First-principles data

According to SevenNet-l3i5 (machine-learned potential), KRbNaHoF6 [P4/nmm] has a shear modulus (Hill average) of 12.54 GPa, a Young's modulus (Hill average) of 33.19 GPa, a highest zone-centre vibration of the computed cell of 542.3 cm⁻¹, an energy relative to the F-43m order of 53.27 meV/atom and a Poisson's ratio (Hill average) of 0.324. According to GGA-PBEsol, Sn<sub>Ga</sub> (13-fold site) in YRuCo<sub>2</sub>Ga<sub>4</sub> [R-3m, #166] (substitution level 1/16) has a density of states within about 0.4 eV of the Fermi level of 0.576 states/eV per atom. According to r²SCAN-L, VWBC [Pmm2, #25] (2:2 superlattice) (remark: doubtful: it includes the strain energy of another functional's geometry) has a formation energy of -0.2 eV/atom. At the r²SCAN level, Sr<sub>8</sub>Rh<sub>3</sub>RuO<sub>16</sub> [I-4, #82] shows a volume of 14 Å³/atom. According to r²SCAN+rVV10 shifted to the HSE06 gap, C<sub>15</sub>H<sub>13</sub>Cl<sub>2</sub>NOS [P-1, #2] has a refractive index at long wavelengths of 2.03, an electronic permittivity of 4.13, a refractive index at 589 nm of 2.44, a birefringence at long wavelengths of 0.926, a birefringence at 589 nm of 1.746 and an onset of direct absorption at 1 per μm of 2.42 eV. According to HSE06, KNa2PO3S [Cm] has a calculated least direct gap of 5.68 eV and a calculated band gap with spin-orbit coupling of 5.41 eV. According to r²SCAN, BaAl(BO3)F2 [P63/m] has an electron mass (in the ab plane) of 0.47 m_e and an electron mass (along c) of 0.47 m_e. At the WC level, ScPdAs [F-43m] shows a lowest optical phonon at the zone centre (negative if imaginary) of 182.6 cm⁻¹. At the r²SCAN + spin-orbit coupling level, hole carriers in SrTe<sub>3</sub>O<sub>8</sub> [P4<sub>2</sub>/m, #84] shows a Seebeck coefficient at 300 K (doping 1e+18 per cm³) of 638 μV/K, a Seebeck coefficient at 300 K (doping 1e+19 per cm³) of 440 μV/K, a Seebeck coefficient at 300 K (doping 1e+20 per cm³) of 246 μV/K and a Seebeck coefficient at 300 K (doping 1e+21 per cm³) of 74 μV/K. At the r²SCAN+rVV10 level, amorphous Si70Y30 oxynitride with 31% N (remark: a learned potential made the glass) shows a Cahill-Pohl minimum thermal conductivity at 300 K of 1.2 W/(m K), a Cahill-Pohl minimum thermal conductivity at high temperature of 1.4 W/(m K), a longitudinal speed of sound of 6.52 km/s and a transverse speed of sound of 3.57 km/s. At the LDA level, KBr2Cl [R-3m] shows a mean electron effective mass of 0.88 m_e. According to r²SCAN, CsCl-type HfPt has a bulk modulus of 193 GPa.